Calculated properties

LaSeF [P6_3/mmc, #194], Mg_La defect | r2SCAN with HSE06 band edges (remark: further charges may be stable) | emission width at 300 K (electron capture at charge 0): 0.41 eV
SrTeO4 [Pbcn, #60], Li_Sr defect | r2SCAN with HSE06 band edges | emission width at 300 K (electron capture at charge 0): 0.75 eV
wurtzite-derived BeSiN2, Si_Be defect | r2SCAN with HSE06 band edges (remark: further charges may be stable) | emission width at 300 K (hole capture at charge 0): 0.95 eV
K2Zr(BO3)2 [R-3m, #166], Ba_K defect | r2SCAN with HSE06 band edges (remark: further charges may be stable) | emission width at 300 K (hole capture at charge 0): 0.77 eV
Ba2Ti4O9F2 [C2/m, #12], Al_Ti defect, lattice site 4i, frac. coords [0.17, 0, 0.23] | r2SCAN with HSE06 band edges (remark: further charges may be stable) | emission width at 300 K (electron capture at charge 0): 0.71 eV
orthorhombic-I ZrO2, S_O defect, 8c position, (x, y, z) = (0.13, 0.71, 0.37) | r2SCAN with HSE06 band edges (remark: further charges may be stable) | emission width at 300 K (electron capture at charge +2): 0.88 eV
BaAgSF [P4/nmm, #129], S_F defect | r2SCAN with HSE06 band edges (remark: further charges may be stable) | emission width at 300 K (electron capture at charge 0): 0.37 eV
Ba2LaTaO6 [C2/m], F on O's site, site 4i at 0.27 0 0.2 | r2SCAN with HSE06 band edges (remark: further charges may be stable) | emission width at 300 K (hole capture at charge 0): 0.62 eV
cubic HfV2O7 [Pa-3, #205], Cl_O defect, 24d site (0.06, 0.7, 0.41) | r2SCAN with HSE06 band edges (remark: further charges may be stable) | emission width at 300 K (hole capture at charge 0): 0.69 eV
Ag2HfF6 [P-62m, #189], O_F defect, 3f position, fractional coordinates 0.23, 0, 0 | r2SCAN with HSE06 band edges (remark: further charges may be stable) | emission width at 300 K (electron capture at charge 0): 0.66 eV
scheelite-type SrMoO4, V_O defect | r2SCAN with HSE06 band edges (remark: further charges may be stable) | emission width at 300 K (electron capture at charge +2): 0.72 eV
Mg2AsN3 [Cmc2_1, #36], Li_Mg defect | r2SCAN with HSE06 band edges (remark: further charges may be stable) | emission width at 300 K (electron capture at charge 0): 0.58 eV
Al2Se3 [Cc], As on Se's site, site 4a at 0.36 0.41 0.12 | r2SCAN with HSE06 band edges (remark: further charges may be stable) | emission width at 300 K (electron capture at charge 0): 0.42 eV
Ba2Sc2(B2O5)(BO3)2 [C2/c, #15], Zr_Sc defect, 4c position, (x, y, z) = (0.25, 0.25, 0) | r2SCAN with HSE06 band edges (remark: further charges may be stable) | emission width at 300 K (hole capture at charge 0): 0.73 eV
ScAl7N8 [Cm, #8], Mg_Sc defect | HSE06 (remark: further charges may be stable) | emission width at 300 K (electron capture at charge 0): 0.58 eV
fluorite CaF2, V_F defect | HSE06 | emission width at 300 K (hole capture at charge 0): 0.81 eV
BaMgAsF [P4/nmm, #129], Cr_Mg defect | r2SCAN with HSE06 band edges | emission width at 300 K (hole capture at charge -1): 0.39 eV
Ge4Se9 [Pca2_1, #29], P_Se defect, crystallographic site 4a located at 0.18, 0.54, 0.81 | r2SCAN+rVV10 with HSE06 band edges | emission width at 300 K (electron capture at charge 0): 0.42 eV
In6MoO12 [R-3], Mn on In's site | r2SCAN with HSE06 band edges (remark: further charges may be stable) | emission width at 300 K (hole capture at charge 0): 0.64 eV
olivine-type Mg2SiS4 [Pnma], Mg on Si's site | r2SCAN with HSE06 band edges (remark: further charges may be stable) | emission width at 300 K (electron capture at charge -1): 0.43 eV
barylite-1O (BaBe2Si2O7), V_Si defect | r2SCAN with HSE06 band edges (remark: further charges may be stable) | emission width at 300 K (hole capture at charge -3): 0.92 eV
PbSb2O6-type CaSb2O6, Fe_Sb defect | r2SCAN with HSE06 band edges (remark: further charges may be stable) | emission width at 300 K (hole capture at charge -1): 0.54 eV
zinc-blende GaP [F-43m, #216], Ga_i defect | DD-RSH-CAM (remark: further charges may be stable) | emission width at 300 K (electron capture at charge +2): 0.19 eV
Ba2SeS [R-3m, #166], V_Ba defect | r2SCAN+rVV10 with HSE06 band edges (remark: further charges may be stable) | emission width at 300 K (electron capture at charge -1): 0.36 eV